crystal  space group  system  method  result
YScWO6  P-31c  electrons  r²SCAN with spin–orbit coupling  Seebeck coefficient at 600 K (doping 1e+18 per cm³) -791 μV/K; Seebeck coefficient at 600 K (doping 1e+19 per cm³) -593 μV/K; Seebeck coefficient at 600 K (doping 1e+20 per cm³) -395 μV/K; Seebeck coefficient at 600 K (doping 1e+21 per cm³) -202 μV/K
LaYRh2In4  Amm2, No. 38  -  r²SCAN  field gradient Vzz (La) 5.41 ×10²¹ V/m²; field gradient's asymmetry (La) 0.75; quadrupole coupling size (La) 26.9 MHz; highest NQR line (La) 5.43 MHz; field gradient Vzz (Y) 9.23 ×10²¹ V/m²; field gradient's asymmetry (Y) 0.82
AgTaO(SeO3)2  Cmcm, No. 63  -  r²SCAN+rVV10  mean electron effective mass 1.40 m_e
La3HfBi5  P63/mcm, No. 193  neutral hafnium vacancy defect (VHf), Hf-rich  r²SCAN+rVV10  formation energy 2.13 eV
K2BaPu3O12  P-1  -  r²SCAN+U  quadrupole coupling size (Ba) 44.5 MHz; highest NQR line (Ba) 23.2 MHz
Ca3Zr2O7  Cmc21, No. 36  -  r²SCAN  formation energy -3.51 eV/atom
Ag2Sc2SSe3  C2, No. 5  -  GGA-PBEsol  hole mass (harmonic mean over directions) 1.134 m_e; highest zone-centre vibration of the computed cell 344.3 cm⁻¹
Ru5PdGa6  Immm, No. 71  -  r²SCAN  electrons per atom (filled shells, Ru 4d) 7.5; band centre from the Fermi level (filled shells, Ru 4d) -2.02 eV; electrons per atom (filled shells, Pd 4d) 9.2; band centre from the Fermi level (filled shells, Pd 4d) -3.61 eV; electrons per atom (filled shells, Ga 4s) 0.9; band centre from the Fermi level (filled shells, Ga 4s) -7.50 eV
Mg6CdZnO8  P4/mmm, No. 123  -  r²SCAN  energy above hull 77 meV/atom; cohesive energy 4.73 eV/atom; density 4.70 g/cm³
O  Cmcm, No. 63  pressurized to 3 GPa  r²SCAN+D3(BJ)  volume 10.2 Å³/atom
In3SnBi  C2/m, No. 12  -  r²SCAN+rVV10  nearest neighbours (Sn–Sn) 3.03 Å; nearest neighbours (In–In) 3.04 Å; nearest neighbours (Sn–Bi) 3.12 Å
Cu16Cd8Si8TeSe24S7  Cm, No. 8  -  r²SCANh  formation energy -0.55 eV/atom
Zr3Mn2Pt  P4/mmm, No. 123  -  r²SCAN  net magnetic moment 0.00 μB/atom
Ir2S3  Pbcn, No. 60  iridium vacancy migration, ion charge: 3, path: the easiest  r²SCAN on a learned potential's paths  migration barrier 3.24 eV
CuUO4  P21/c  -  r²SCAN shifted to the HSE06 gap  onset of direct absorption at 1 per μm 3.40 eV; computed onset above band gap 0.20 eV; onset of direct absorption at 10 per μm 3.54 eV; direct absorption at 589 nm 0.00 per μm; efficiency of an ideal solar cell 0.5 μm thick by direct absorption 1.9 %
AgSbTe  C2/m, No. 12  -  r²SCAN  shear modulus 13 GPa; Young's modulus 33 GPa